Simulation summary

- Ti2VMoN2 in No. 44: PBEsol conventional cell volume 140.3 Å³, number of formula units Z 2
- Sc2CuAl in Amm2: PBEsol conventional cell volume (Z = 2) 147.7 Å³
- Ba3Zn4Ge2 in No. 12: PET-MAD-S 1.6 (machine-learned potential) volume of the unit cell 499.9 Å³, number of atoms in the cell 18
- SbAlPAs in No. 156: PBE volume of the unit cell 111.0 Å³, number of atoms in the cell 4, volume per atom 27.75 Å³
- Zn3Se2S in Imm2: PBE unit-cell volume (Z = 2) 268.9 Å³
- Sc6O in No. 162: PBEsol volume of the unit cell (Z = 1) 141.2 Å³, volume per atom 20.17 Å³
- Hf2CN in No. 166: rSCAN volume of the conventional unit cell (hexagonal axes) 286.7 Å³, number of formula units Z 6
- Ta4AuC2P in No. 187: r²SCAN volume of the conventional unit cell (8 atoms) 113.3 Å³
- Zn2OCl2 in P-3m1: LDA volume of the conventional unit cell (5 atoms) 75.47 Å³
- Sr2BiTaO6 in P4/mmm: MACE-MPA-0 (machine-learned potential) unit cell volume 156.4 Å³, number of atoms in the cell 10
- Hf2ZrGa3 in No. 65: OFR2 volume of the conventional unit cell (Z = 2) 213.8 Å³
- TiMoN2 in P63/mmc: r²SCAN unit cell volume (8 atoms) 78.48 Å³